Calculated properties

* C16H12I2N4 [P2_1/c]: r2SCAN+rVV10 hole effective mass m_h* at 5° from [001] 0.86 m₀, hole effective mass at 5° from the normal to the bc plane 9.2 m₀
* LiPdH2F8 [P-1]: r2SCAN+rVV10 saturation magnetization 0.091 T